CsMn2Sb2 [P-3m1] / r²SCAN / density: 4.98 g/cm³ / energy above competing phases: 56 meV/atom / cohesive energy: 2.80 eV/atom / states at Fermi level: 0.31 per eV per atom
calcium ferrate(IV) [Pnma] / r2SCAN+U / density: 4.46 g/cm³ / energy above competing phases: -18 meV/atom / states at Fermi level: 0.06 per eV per atom
NiThS [P4/nmm] / r²SCAN / density: 8.86 g/cm³ / energy above competing phases: 228 meV/atom / cohesive energy: 5.72 eV/atom / states at Fermi level: 0.40 per eV per atom
CsCd2Sb2 [I4/mmm] / r²SCAN / density: 5.71 g/cm³ / cohesive energy: 1.94 eV/atom / states at Fermi level: 0.343 per eV per atom
Ca4Rh7As6 [Im-3m] / GGA-PBE / density: 7.46 g/cm³ / energy above competing phases: -61 meV/atom / cohesive energy: 4.68 eV/atom / states at Fermi level: 0.39 per eV per atom
Be3NbN3 [P-3m1] / r²SCAN / density: 4.84 g/cm³ / energy above competing phases: 36 meV/atom / cohesive energy: 5.82 eV/atom
aluminium phosphide [Cmc21] / r²SCAN / density: 2.17 g/cm³ / energy above competing phases: 118 meV/atom / cohesive energy: 4.12 eV/atom; vs expt.: AlP (F-43m): cohesive energy 4.26 eV per atom (bulk 3D crystal); AlP (zincblende, F-43m): density 2.38 g/cm³
LuMgAu [P-62m] / r²SCAN / density: 10.19 g/cm³ / energy above competing phases: -65 meV/atom / cohesive energy: 3.86 eV/atom / states at Fermi level: 0.63 per eV per atom